DFT-r2SCAN gives Ti8MgPdZn2 (I4/mmm) a D_calc of 5.387 g/cm3, a ⟨dNN⟩ of 2.788 Å, an a-axis length of 4.176 Å, a cell parameter along the c axis of 22.79 Å and an avg. NN distance at the Mg site (12 neighbors) of 2.933 Å.
DFT-r2SCAN gives ordered In0.5Ga1.5O3 (Cm) a mean atomic volume of 11.7 Å3/atom.
r2SCAN with HSE06 band edges gives the point defect Vac_O in Sn2O(CN2) (Pccn) (Δμ from equilibrium with the host's decomposition products) (remark: further charges may be stable) a ΔEf(q = +2) with the Fermi energy at the VBM of 0.47 eV, a ΔEf(q = +1) with the Fermi energy at the VBM of 0.87 eV and a ΔEf(q = 0) with the Fermi energy at the VBM of 1.45 eV.
DFT (LDA) predicts that BaSrScSbO6 (Cm) (remark: doubtful: it includes the strain energy of another functional's geometry) has a formation energy from the elements of -3.04 eV atom⁻¹.
r2SCAN+rVV10 shifted to the HSE06 gap gives Lu2NCl3 (C2/m) a refractive index extrapolated to infinite wavelength of 2.02, an ε∞ of 4.07, an optical constant n at 589 nm of 2.06, a long-wavelength Δn of 0.057, a birefringence at a wavelength of 589 nm of 0.064 and an Abbe number Vd of 30.
DFT-r2SCAN gives Ca2Rh5GeSi2 (P4/mbm) a magnitude of CQ(Ge) of 30.2 MHz, a highest ν_NQR(Ge) of 5.03 MHz, an electric field gradient Vzz at Si of -1.43 ×10²¹ V/m² and an EFG asymmetry parameter η at the Si site of 0.40.
RPA+ on r2SCAN's orbitals predicts that interstitial Br (Br_i) diffusion in zinc-blende ZnS (charge state +1) (remark: this method missed its lab check) has a migration energy barrier for 3D percolation of 0.85 eV.
r2SCAN+U+rVV10 gives VHCl4 (C2/c) a hull distance of 52 meV/atom and a D_calc of 2.25 g/cm3.
r2SCAN+rVV10 with HSE06 band edges gives the point defect Vac_In in AgZnInSe3 (Cm) (under the most favorable growth conditions for the defect) (remark: further charges may be stable) an E_form (EF at midgap) of 1.84 eV.
HSE12s gives Lu6In3PN2 (C2/m) a density of states within about 0.4 eV of the Fermi energy of 0.324 states/eV per atom.
DFT-r2SCAN gives ZrInGa2 (P4/mmm) a color coordinate L* of 81, a color coordinate a* of -1, a CIE 1976 b* coordinate of 0.00 and a metric chroma C*ab of 1.
r2SCAN+rVV10 with HSE06 band edges gives the point defect H_i in Zn4(P2S6)3 (C2/m) (under the most favorable growth conditions for the defect) an E_form (EF at midgap) of 1.33 eV.
r2SCAN+D3(BJ)-ATM predicts that the point defect Lu_Ca in CaWO4 (C2/c) (1 out of 4) has a M_tot per cell of 1 Bohr magnetons.
DFT-r2SCAN predicts that YWN2 (P-1) has a compression modulus of 257 GPa.
DFT-r2SCAN gives the (001) Co4GaSe8 surface (F-43m) (5.0 Å thick film) a surface energy γ of 0.41 J/m^2.
DFT-r2SCAN predicts that VAlAsO (P4/nmm) has a n(As 4p) per atom summed over filled states of 3.8, an As 4p-band center vs. EF (occupied states) of -2.82 eV, a n(O 2p) per atom summed over filled states of 5.1 and an O 2p-band center vs. EF (occupied states) of -6.67 eV.
DFT-r2SCAN gives Y6Sc2Zn (P42/mnm) a magnitude of CQ(Zn) of 0.296 MHz and a highest ν_NQR(Zn) of 0.084 MHz.
r2SCAN shifted to the HSE06 gap predicts that La2PdO2 (I4/mmm) has a refractive index extrapolated to infinite wavelength of 4.05, an ε∞ of 16.4, an optical constant n at 589 nm of 2.47, a long-wavelength Δn of 1.514, a birefringence at a wavelength of 589 nm of 2.035 and a threshold energy for direct absorption of 1 per micrometer of 0.47 eV.
r2SCAN + spin-orbit coupling predicts that electrons in Bi4GeTe6S (P-3m1) (remark: The undoped crystal's own electrons and holes change the coefficient by 10 μV/K or more up to 10¹⁹ per cm³ at 300 K, up to 10¹⁹ at 600 K and up to 10²⁰ at 900 K, and the second set's often at heavier doping and lower temperature too. Those values hang on the gap, and on giving electrons and holes the same relaxation time. r2SCAN can close a real gap. HSE06 gives these bands a gap of 0.06 eV) has a thermopower S with 1e+19 carriers/cm³ at 600 K of -67 μV K⁻¹ and a thermopower S with 1e+20 carriers/cm³ at 600 K of -93 μV K⁻¹.
DFT-r2SCAN predicts that Sr2IrAuC (P4/mmm) has a free-carrier plasma frequency of 4.44 eV, a r.m.s. Fermi speed of 7.31 ×10⁵ m/s, a ρ0 × λ of 19.3 ×10⁻¹⁶ Ω m², a min. plasma freq. of 2.28 eV, a largest principal value of ωp of 6.97 eV and a resistivity–mean free path product along the best axis of 8.14 ×10⁻¹⁶ Ω m².
r2SCAN + spin-orbit coupling predicts that MoO3 (P4/nmm) (remark: The undoped crystal's own electrons and holes change the coefficient by 10 μV/K or more up to 10²⁰ per cm³ at 300 K, up to 10²⁰ at 600 K and up to 10²¹ at 900 K, and the second set's often at heavier doping and lower temperature too. Those values, of which some even have their sign reversed, hang on the gap, and on giving electrons and holes the same relaxation time. r2SCAN usually makes a gap too narrow. HSE06 gives these bands a gap of 0.82 eV) has a thermopower S (undoped, T = 300 K) of -190 μV K⁻¹, a thermopower S (undoped, T = 600 K) of -123 μV K⁻¹ and a thermopower S (undoped, T = 900 K) of -100 μV K⁻¹.
DFT-r2SCAN predicts that Y10PN (P2/m) (+3% biaxial strain in the (001) plane) has an a-axis length of 6.601 Å, a cell parameter along the b axis of 3.752 Å, a cell parameter along the c axis of 15.02 Å, a D_calc of 4.218 g/cm3, a ⟨dNN⟩ of 3.057 Å and a shortest bond length from Y to its first coordination sphere of 2.456 Å.
MS-B86bl gives NiCu (Pm-3m) a calculated energy band gap of 0.00 eV.
Boltzmann equation in r2SCAN predicts that K2SiAs2 (Ibam) (temperature: 100) has a direction-averaged lattice contribution to the thermal conductivity at 100 K from Boltzmann transport theory at the r2SCAN level of 4.82 W/m-K, a lowest directional κL at 100 K (r2SCAN, phonon BTE) of 2.67 W/m-K, a lattice thermal conductivity anisotropy ratio κ_max/κ_min at 100 K (BTE, r2SCAN) of 3.03, a ⟨Γ/ω⟩ (phonon BTE, r2SCAN, 100 K) of 0.78 % and a relative coherence contribution to the lattice thermal conductivity at 100 K (BTE, r2SCAN) of 1.18 %.